DFT results

1. AlYSi in Cmcm, orthorhombic: PBE unit-cell volume 236.0 Å³, number of formula units Z 4
2. 2H-CuScO2 in P63/mmc, hexagonal: PET-OMAD-S (machine-learned potential) unit-cell volume (Z = 2) 100.4 Å³, volume per atom 12.55 Å³
3. InY4S3 in I4/mmm, tetragonal: LDA unit-cell volume 348.0 Å³, number of formula units Z 2
4. Zn4Hg3CdSe8 in P3m1, trigonal: CAM-B3LYP+SOC unit-cell volume 418.6 Å³, number of formula units Z 1
5. TiLiO2 in I41/amd, tetragonal: r²SCAN unit-cell volume 137.9 Å³, number of atoms in the cell 16
6. Co2CuPtTi2Si6 in Pm: PBEsol (remark: doubtful: the cell's symmetry or starting geometry may have kept it from a lower structure) unit-cell volume 175.3 Å³, number of atoms in the cell 12
7. C8H8CuN14O4 in P21/c, monoclinic: r2SCAN+rVV10 unit-cell volume 711.9 Å³, number of formula units Z 2
8. Sn2Ge2STe2Se in Pm: LDA unit-cell volume 203.6 Å³, number of atoms in the cell 8
9. WCaO4 in I41/amd, tetragonal: r²SCAN unit-cell volume (Z = 4) 360.7 Å³
10. AgAlCOCl4 in P-1: LDA unit-cell volume 353.1 Å³, number of formula units Z 2
11. Al4InAs2Sb3 in Cm, monoclinic: r²SCAN unit-cell volume 551.7 Å³, number of formula units Z 2
12. Zn3Al2 in R-3m: r²SCAN unit-cell volume (hexagonal axes, Z = 3) 225.8 Å³, volume per atom 15.05 Å³
13. CoSn6Sb in C2/m: r²SCAN unit-cell volume 893.8 Å³, number of atoms in the cell 32
14. LiTeO3F in C2/m, monoclinic: r2SCAN+D3(BJ) unit-cell volume 338.0 Å³, number of formula units Z 4
15. Cd3Hg2STe4 in R3m: vdW-DF-C09 unit-cell volume (hexagonal axes) 983.0 Å³, number of atoms in the cell 30, volume per atom 32.77 Å³
16. V5Pb in Cmmm: PBEsol unit-cell volume (12 atoms) 174.3 Å³
17. CrAlSbO6 in C2/m, monoclinic: r2SCAN+U unit-cell volume 722.2 Å³, number of formula units Z 8
18. Sr4GeAs4 in P-43n, cubic: r2SCAN+rVV10 unit-cell volume 2089 Å³, number of atoms in the cell 72
19. K2CAs2 in C2/m, monoclinic: LAK unit-cell volume (10 atoms) 315.1 Å³
20. Sc3AsSeS in P3m1, trigonal: r2SCAN+rVV10 unit-cell volume 116.0 Å³, number of formula units Z 1
21. CoBe3O4 in I-42m, tetragonal: r2SCAN+rVV10 unit-cell volume (Z = 2) 126.3 Å³
22. InGaNSb in Pmm2: rev-vdW-DF2 unit-cell volume 87.53 Å³, number of formula units Z 1
23. Na4Al4Ge12Si7 in P-43n: r²SCAN unit-cell volume (Z = 2) 1188 Å³
24. SnBaLi2S4 in I-42m, tetragonal: r²SCAN unit-cell volume 383.7 Å³, number of formula units Z 2, volume per atom 23.98 Å³